Simulation summary

Ti$_7$Cr$_6$ (space group R-3m), (10-11) surface plane, 8.2 Å thick film by PET-OMat-S (machine-learned potential) => surface energy 2.20 J/m²
sulvanite Cu$_3$NbTe$_4$ (space group P-43m), (1 1 1) surface plane by r²SCAN+rVV10 (remark: may be polar) => surface energy 0.72 J/m²